DFT results

Formula	Symmetry	System	Functional	Result
KRuO3	R-3m	(10-11) face, 17.9 Å slab	SevenNet-l3i5 (machine-learned potential)	γ_surf 0.23 J/m^2
ZrAu2	Cmmm	-	r²SCAN	enthalpy of formation -0.58 eV/atom
barium zinc niobium oxide (Ba3ZnNb2O9)	P-3m1	Zn monovacancy (VZn)	r2SCAN with HSE06 band edges	unpaired electron number in the q = +4 state 0.00; unpaired electron number in the q = +3 state 1; unpaired electron number in the q = +2 state 0.00; unpaired electron number in the q = -2 state 0.00
Ca2TiNbO6	P21/m	-	r2SCAN+U	size of the Nb NMR quadrupolar coupling C_Q 56.0 MHz; highest Nb NQR frequency 9.31 MHz